* Hg3AsS4Br (space group #186): DFT-PBEsol ΔHf -0.2 eV/atom
* U3Pt4 (space group R-3): DFT-r2SCAN worst-axis resistivity scaling figure of merit ρ0 × λ 24.6 ×10⁻¹⁶ Ω m², spin polarization P of the electric current -48 %
* Sc2SiSe (space group #166): DFT-r2SCAN stiffness matrix element C11 133 GPa, stiffness matrix element C12 47.0 GPa, stiffness matrix element C13 53.5 GPa, stiffness matrix element C33 142 GPa, stiffness matrix element C44 64.8 GPa, stiffness matrix element C14 16.2 GPa
* As2S(010) surface (space group #63): r2SCAN+rVV10 surface ionization energy 4.7 eV
* MgCo3O13P3 (space group #2): r2SCAN+U shifted to the HSE06 gap calculated onset–gap separation (E_onset − E_gap) 0.01 eV, direct absorption edge (α = 10 μm⁻¹) 2.63 eV, α_dir(589 nm) 0.00 per μm, ideal PCE at 0.5 μm absorber thickness (direct transitions only) 15.1 %
* Li2Mg2BiAs (space group P-4m2): DFT-PBEsol calculated band gap 0.5 eV
* Ta2Ti2C3 (space group #2): DFT-HSE06 calculated band gap 0.0 eV
* Bi12GeO20 (space group I23): revTPSS isotropic modulus of rigidity 33.8 GPa, isotropic modulus of elasticity E 85.1 GPa, isotropic Poisson's ratio 0.261, elastic constant C11 124 GPa, elastic constant C12 27.3 GPa, elastic constant C13 27.3 GPa; vs measured: shear modulus 34.95 GPa (cubic, single crystal, 295 K, Hill average of single-crystal constants, adiabatic, resonance), Young's modulus 82 GPa, Poisson's ratio 0.216 (cubic, single crystal, 295 K, Hill average of single-crystal constants, adiabatic, resonance), C11 128 GPa (single crystal, constant electric field), C12 30.5 GPa (single crystal, constant electric field)
* Mg2HgCdS4 (space group P-42m): DFT-HSE06 calculated minimum direct band gap 2.54 eV
* Fe2Gd5B6 (space group #166): DFT-r2SCAN density 7.86 g/cm3
* Ga2Cu3Ni6Si (space group #71): DFT-r2SCAN ΔHf -0.3 eV/atom
* Ba2RuO6H (space group #8): DFT-r2SCAN number of electrons in occupied 5p states per Ba atom 5.9, centroid of the occupied Ba 5p PDOS (E_VBM = 0) -11.11 eV, number of electrons in occupied 4d states per Ru atom 5.3, centroid of the occupied Ru 4d PDOS (E_VBM = 0) -5.69 eV, number of electrons in occupied 2p states per O atom 4.9, centroid of the occupied O 2p PDOS (E_VBM = 0) -2.77 eV